Simulation summary

compound & space group & system & theory & remark & result & experiment \\
\hline
KCuHfSeS2 & Cmcm, no. 63 & - & r2SCAN & - & calculated minimum direct band gap 0.75 eV; bandgap calculated with spin–orbit coupling (SOC) 0.75 eV & - \\
chalcopyrite zinc silicon diarsenide & I-42d, no. 122 & Se_Zn, sublattice concentration 1/10 & mBEEF & - & calculated maximum gap around the Fermi energy 1.277 eV; calculated energy gap between occupied and unoccupied states 1.277 eV & undoped ZnSiAs2 (chalcopyrite, I-42d): band gap = 1.7 eV (300 K, direct) \\
trigonal CaMg2N2(0001)/cubic GaN(111)A interface, fit 2 & - & - & r2SCAN+rVV10 & - & work of separation 2.56 J m-2; d_min (film–substrate) 2.07 Å; interface dipole Δ -1.41 eV & - \\
Pd3P2S8 & P-3m1 & N on S's site, site 6i at 0.18 0.82 0.19 & HSE06 & - & (0/-1) charge transition level above the VBM 1.13 eV; (0/-1) charge transition level below the CBM 1.47 eV & - \\
SrCu2GeSe4 & Ama2, no. 40 & n-type conduction & r2SCAN+SOC & The undoped crystal's own electrons and holes change the coefficient by 10 μV/K or more up to 10¹⁸ per cm³ at 900 K, and the second set's often at heavier doping and lower temperature too. Those values hang on the gap, and on giving electrons and holes the same relaxation time. r2SCAN usually makes a gap too narrow. HSE06 gives these bands a gap of 1.70 eV & thermopower at 900 K for a doping level of 1e+18 cm⁻³ -448 μV K⁻¹; thermopower at 900 K for a doping level of 1e+19 cm⁻³ -444 μV K⁻¹; thermopower at 900 K for a doping level of 1e+20 cm⁻³ -254 μV K⁻¹; thermopower at 900 K for a doping level of 1e+21 cm⁻³ -81 μV K⁻¹ & - \\
AlSc2Zr & P4/mmm & - & WC & - & formation energy -0.25 eV/atom & - \\
I-4 Ni3P(110) on P4/nmm Bi2OS2(001) & - & - & r2SCAN+rVV10 & - & d_min (film–substrate) 2.21 Å & - \\
Ba6Ru3O12Cl2 & P-3m1, no. 164 & - & r2SCAN+SOC & - & magnetocrystalline anisotropy energy per unit volume -1.15 MJ/m³; magnetic anisotropy energy (MAE) -1.1 meV per magnetic atom & - \\